crystal; symmetry; system; theory; remark; result
LiMg2InSe4; Pmn21; Mn on Mg's site; HSE06; -; "charge-state transition level (+1/0) referenced to the VBM 0.02 eV; charge-state transition level (+1/0) under the CBM 3.09 eV"
tetragonal mercury zinc selenide (HgZnSe2); #122; V_Zn; HSE06; -; "charge-state transition level (+2/0) referenced to the VBM 0.28 eV; charge-state transition level (+2/0) under the CBM 0.72 eV; charge-state transition level (0/−2) referenced to the VBM 0.56 eV; charge-state transition level (0/−2) under the CBM 0.44 eV"
tetragonal MgGa2GeN4; #121; Li_Mg; DD-RSH-CAM; further charges may be stable; "charge-state transition level (0/−1) referenced to the VBM 1.31 eV; charge-state transition level (0/−1) under the CBM 2.64 eV"
orthorhombic magnesium sulfate (MgSO4); #62; Tb_Mg; HSE06; 4f levels left out; "charge-state transition level (+1/−1) referenced to the VBM 5.24 eV; charge-state transition level (+1/−1) under the CBM 2.60 eV"
monoclinic titanium tin oxide (TiSnO3); #11; O_i; HSE06; -; "charge-state transition level (0/−2) referenced to the VBM 1.74 eV; charge-state transition level (0/−2) under the CBM 1.35 eV"
orthorhombic strontium lanthanum gallium oxide (Sr2LaGaO5); #69; vanadium incorporated on the Ga sublattice; r2SCAN with HSE06 band edges; -; "charge-state transition level (−1/−2) referenced to the VBM 4.51 eV; charge-state transition level (−1/−2) under the CBM 0.48 eV"
SnGe3O8; Immm; Al on Ge's site, site 4f at 0.25 0.5 0; r2SCAN with HSE06 band edges; further charges may be stable; "charge-state transition level (0/−1) referenced to the VBM 0.86 eV; charge-state transition level (0/−1) under the CBM 2.41 eV"
Cd4ZnTe5; R3m; Te vacancy, site 3a at 0 0 0.15; HSE06; further charges may be stable; "charge-state transition level (+2/0) referenced to the VBM 1.04 eV; charge-state transition level (+2/0) under the CBM 0.53 eV"